Sn3GeSi2N8 in Pm, #6 | PET-OMAD-S (machine-learned potential) | unit cell volume 190.9 Å³ | number of formula units Z 1